{"compound": "LiInCl4", "space_group": "C2/m", "method": "r2SCAN+rVV10", "electron effective mass along the b axis [m₀]": 0.42, "electron effective mass along a direction 20° from [001] [m₀]": 0.51, "electron effective mass at 20° from the normal to the bc plane [m₀]": 0.75}